{"compound": "Fe4Ni", "space_group": "R-3m", "system": "(10-11) surface, 8.4 Å film", "method": "BEEF-vdW", "net magnetization [μ_B/atom]": 2.31}
{"compound": "Eu₄Sb₂O", "space_group": "I4/mmm, no. 139", "system": "(001) biaxial strain, ε = +1.6%", "method": "hybrid DFT (HSE06)", "net magnetization [μ_B/atom]": 4.00}
{"compound": "Ge₃Te₅", "space_group": "R3̄m, no. 166", "method": "r2SCAN+rVV10", "net magnetization [μ_B/atom]": 0.00}
{"compound": "NiWO4", "space_group": "P2/c", "method": "SCAN", "net magnetization [μ_B/atom]": 0.33}
{"compound": "MgAl₂GeN₄", "space_group": "Pc, no. 7", "method": "DFT (r2SCAN)", "net magnetization [μ_B/atom]": 0.00}
{"compound": "MnCo₂Sn₃", "space_group": "Cmmm, no. 65", "method": "DFT (r2SCAN)", "net magnetization [μ_B/atom]": 0.00}
{"compound": "MnTeSe", "space_group": "F4̄3m, no. 216", "method": "DFT (r2SCAN)", "net magnetization [μ_B/atom]": 0.00}
{"compound": "perovskite GdMnO₃", "method": "r2SCAN0", "net magnetization [μ_B/atom]": 0.60}
{"compound": "Fe₂Sb", "space_group": "P4/nmm, no. 129", "method": "DFT (r2SCAN)", "net magnetization [μ_B/atom]": 1.80}
{"compound": "Y₄BiTe₇", "space_group": "P4̄m2, no. 115", "method": "r2SCAN+rVV10", "net magnetization [μ_B/atom]": 0.00}
{"compound": "CsRbS", "space_group": "Pnma", "method": "rev-vdW-DF2", "net magnetization [μ_B/atom]": 0.00}
{"compound": "Ca₂RhIr₃Sb₄", "space_group": "P4̄m2, no. 115", "method": "DFT (r2SCAN)", "net magnetization [μ_B/atom]": 0.04}
{"compound": "Ba₂NpTaO₆", "space_group": "C2/m, no. 12", "method": "r2SCAN+U", "net magnetization [μ_B/atom]": 0.00}
{"compound": "LiBH₃", "space_group": "P2₁/c, no. 14", "method": "r2SCAN+rVV10", "net magnetization [μ_B/atom]": 0.00}
{"compound": "Na2AgIrF8", "space_group": "P2/m", "method": "DFT (r2SCAN)", "net magnetization [μ_B/atom]": 0.00}
{"compound": "Zr₂Fe₂Zn", "space_group": "Immm, no. 71", "method": "DFT (r2SCAN)", "net magnetization [μ_B/atom]": 0.00}
{"compound": "TlCo₂SnCl₈", "space_group": "R3̄, no. 148", "method": "r2SCAN+U+rVV10", "net magnetization [μ_B/atom]": 0.00}
{"compound": "V(C₄O₄)(OH)·3H₂O", "space_group": "P1̄, no. 2", "method": "r2SCAN+U+rVV10", "net magnetization [μ_B/atom]": 0.10}
{"compound": "FeNiIr₆", "space_group": "P4/mmm, no. 123", "method": "DFT (r2SCAN)", "net magnetization [μ_B/atom]": 0.28}
{"compound": "SrReF₆", "space_group": "R3̄m, no. 166", "system": "using the BaReF₆ cell parameters", "method": "DD-RSH-CAM", "net magnetization [μ_B/atom]": 0.38}
{"compound": "K₈Bi₃Ta₅O₂₄", "space_group": "C2/m, no. 12", "method": "hybrid DFT (HSE06)", "net magnetization [μ_B/atom]": 0.00}
{"compound": "Ru₃Te₅", "space_group": "R3̄m, no. 166", "method": "r2SCAN+rVV10", "net magnetization [μ_B/atom]": 0.00}
{"compound": "LiV₅Cl₁₂", "space_group": "C2/m, no. 12", "method": "r2SCAN+U+rVV10", "net magnetization [μ_B/atom]": 0.44}
{"compound": "Mg₂NbN₃", "space_group": "Amm2, no. 38", "method": "DFT (r2SCAN)", "net magnetization [μ_B/atom]": 0.00}
{"compound": "La₆FeTe₂", "space_group": "P6̄2m, no. 189", "method": "r2SCAN+rVV10", "net magnetization [μ_B/atom]": 0.00}
{"compound": "Zr2N", "space_group": "I41/amd", "method": "DFT-PBEsol", "net magnetization [μ_B/atom]": 0.00}
{"compound": "CrAuSe₄", "space_group": "P2/m, no. 10", "system": "120-degree spiral spin configuration", "method": "hybrid DFT (HSE06)", "net magnetization [μ_B/atom]": 0.00}
{"compound": "ScTi₃N₅", "space_group": "Cm, no. 8", "method": "DFT (r2SCAN)", "net magnetization [μ_B/atom]": 0.00}
{"compound": "MnPdNi₂", "space_group": "C2/m, no. 12", "method": "DFT-PBEsol", "net magnetization [μ_B/atom]": 1.20}
{"compound": "LaFeGe₃", "space_group": "I4mm, no. 107", "method": "DFT (r2SCAN)", "net magnetization [μ_B/atom]": 0.24}
{"compound": "CaNi(SO₄)₂", "space_group": "C2/m, no. 12", "method": "r2SCAN+U", "net magnetization [μ_B/atom]": 0.00}
{"compound": "Ba4IrO6(O2)", "space_group": "C2/m", "method": "DFT (r2SCAN)", "net magnetization [μ_B/atom]": 0.00}